K2AlInTe4 in I-42m was studied in PET-OMat-S+D3(BJ) (machine-learned potential), where its cell volume (16 atoms) equals 516.7 Å³.